formula; space group; system; measured; theory; remark; result
EuNi12B6; R-3m; 151Eu Mössbauer resonance; -; r2SCAN; -; "Eu isomer shift δ (vs. EuF3) -7.3 mm/s; eQV_zz(Eu) -3.52 mm/s; EFG Vzz (Eu) -2.80 ×10²¹ V/m²; ηQ(Eu) 0.00"
ScZrRuPt; F-43m; -; -; MS-B86bl; -; enthalpy of formation -0.86 eV/atom
UAl3; Pm-3m; +2.25% uniaxial strain along [001]; unstrained UAl3 (AuCu3 type, Pm-3m): density = 6.8 g/cm³ (X-ray density); PBEsol; not the ground state; "crystal density 6.974 g/cm^3; average nearest-neighbour interatomic distance 2.967 Å; min. U–1NN distance 2.967 Å; longest center-to-vertex distance in the U coordination polyhedron 3.009 Å; avg. transverse strain εT -0.523 %"
K2Sn(NH2)6; R-3; -; -; r2SCAN; -; r2SCAN Eg w/o SOC 2.96 eV